Computed values

tetragonal FeRhAl2 (P4/mmm) | r2SCAN meta-GGA | nearest-neighbour Fe–Al distance 2.56 Å | nearest-neighbour Rh–Al distance 2.56 Å
tetragonal HfAg (P4/nmm) | PBEsol with spin–orbit coupling | Drude plasma energy 4.5 eV | RMS Fermi speed 0.52 ×10⁶ m/s | total density of states at EF (spin up + spin down) 0.54 per eV per atom | electron-phonon coupling parameter λep 0.25 | transport EPC parameter 0.26 | phonon energy at which the cumulative transport electron-phonon coupling reaches half its total 12 meV